Cu2HfIn [P63/mmc] | DFT-r2SCAN | energy above hull (E_hull): 0.0 meV atom⁻¹ | cohesive energy per atom: 4.35 eV atom⁻¹ | electronic density of states at the Fermi level N(EF): 0.31 per eV per atom | band value of the electronic specific heat coefficient: 2.96 mJ/(mol K²) | theoretical density: 10.64 g/cc | formation energy E_f calculated with spin–orbit coupling (SOC): -0.214 eV atom⁻¹
Co₂Cr [Cmcm] | PBEsol+DMFT | Sommerfeld coefficient γ: 10.824 mJ/(mol K²)
Au₆MgZn₂ [P3̄m1] | DFT-r2SCAN | energy above hull (E_hull): 59 meV atom⁻¹ | cohesive energy per atom: 3.03 eV atom⁻¹ | electronic density of states at the Fermi level N(EF): 0.26 per eV per atom | band value of the electronic specific heat coefficient: 5.49 mJ/(mol K²) | theoretical density: 14.77 g/cc | formation energy E_f calculated with spin–orbit coupling (SOC): -0.234 eV atom⁻¹
Ca₃InP [C2/m] | r2SCAN+rVV10 | energy above hull (E_hull): 91 meV atom⁻¹ | cohesive energy per atom: 3.41 eV atom⁻¹ | electronic density of states at the Fermi level N(EF): 0.30 per eV per atom | band value of the electronic specific heat coefficient: 3.50 mJ/(mol K²) | theoretical density: 2.92 g/cc
amorphous Zr40Bi34Te26 oxide | r2SCAN+rVV10 (remark: a learned potential made the glass) | S_vib(300 K): 2.84 k_B per atom | zero-point energy: 60.3 meV atom⁻¹
Cu₂LaMgSi₂ [P3̄m1] | DFT-r2SCAN | energy above hull (E_hull): 43 meV atom⁻¹ | cohesive energy per atom: 4.28 eV atom⁻¹ | electronic density of states at the Fermi level N(EF): 0.37 per eV per atom | band value of the electronic specific heat coefficient: 5.16 mJ/(mol K²) | theoretical density: 5.40 g/cc
C₄H₆CdClN₂O₄P [P1̄] | r2SCAN+rVV10 | vibrational entropy S_vib at T = 50 K: 27 J/(mol K) | vibrational entropy S_vib at T = 100 K: 80 J/(mol K) | vibrational entropy S_vib at T = 200 K: 179 J/(mol K) | vibrational entropy S_vib at T = 298 K: 258 J/(mol K) | vibrational entropy S_vib at T = 600 K: 452 J/(mol K) | vibrational entropy S_vib at T = 1000 K: 636 J/(mol K)
CrO₆V₂ [C2/m] | r2SCAN+U | energy above hull (E_hull): 96 meV atom⁻¹ | electronic density of states at the Fermi level N(EF): 0.22 per eV per atom | band value of the electronic specific heat coefficient: 4.68 mJ/(mol K²) | theoretical density: 4.37 g/cc